Formula; Space group; Method; Volume [Å^3/atom]
K2TlFeF6; P21/c; r2SCAN+U; 17.3